LAK run on Ba₄B₁₁O₂₀F (Cmc2₁) finished: volume of the conventional unit cell = 1767 Å³, number of atoms in the cell = 144
r2SCAN+rVV10 run on Sr₃Mg₂RuO₃ (P4/nmm) finished: volume of the conventional unit cell (Z = 2) = 302.9 Å³
DFT (PBEsol) run on CoPd₂Pt₂Ni₄ (Imm2) finished: volume of the conventional unit cell = 226.4 Å³, number of formula units Z = 2
WC run on CdHg₂ (P6/mmm) finished: volume of the conventional unit cell (3 atoms) = 69.08 Å³
PET-OMat-S (machine-learned potential) run on rhombohedral BiAlO3 (R3c) finished: volume of the conventional unit cell (hexagonal axes, Z = 6) = 341.7 Å³
PET-OMat-S (machine-learned potential) run on HgZnSe₂ (P6₃mc) finished: volume of the conventional unit cell (8 atoms) = 216.7 Å³
PBE+D3(BJ) run on SnPtS4 (P2/m) finished: volume of the conventional unit cell (6 atoms) = 120.1 Å³
r2SCAN meta-GGA run on Sr₄AgAuN₂ (Amm2) finished: volume of the conventional unit cell (Z = 2) = 381.0 Å³
DFT (PBE) run on Lu₂InGaO₆ (P6̄m2) finished: volume of the conventional unit cell = 133.6 Å³, number of atoms in the cell = 10
r2SCAN+rVV10 run on MnZn₄Cd₂ (I4/mmm) (remark: not the ground state) finished: volume of the conventional unit cell (Z = 2) = 240.4 Å³, volume per atom = 17.17 Å³
r2SCANh run on Ba₂₄RhSn₇O₄₀ (I4̄) finished: volume of the conventional unit cell = 2729 Å³, number of formula units Z = 2, volume per atom = 18.95 Å³
HSE06 hybrid DFT run on In₂GaAlS₄ (I4̄) finished: volume of the conventional unit cell = 402.1 Å³, number of formula units Z = 2